Compound	Symmetry	Functional	Remark	Magnetic moment [μB per formula unit]
NaSnSb	P63mc	r²SCAN	-	0.00
BaMn2Al9	P6/mmm	r²SCAN	-	3.80
MnIrO4	P2/m	rVV10	another spin order may be lower	2.19
As2TeS2	C2	r2SCAN+rVV10	-	0.00
MnAsO2F	Pmn21	r2SCAN+U	-	0.00
InOF	Fddd	HSE06	-	0.00
CsKNbF6	P-31c	r²SCAN	-	1.00
Ba9Ge3N10	P63/m	r²SCAN	-	0.00
AgCo4MnSe8	F-43m	HSE06	another spin order may be lower	4.00
ZnNbVO6	Cm	r²SCAN	-	0.00
Co2NiCu5	C2/m	v2-sregTM	another spin order may be lower	3.82
Sn(NH2)F	P21/m	HSE06+D3	-	0.00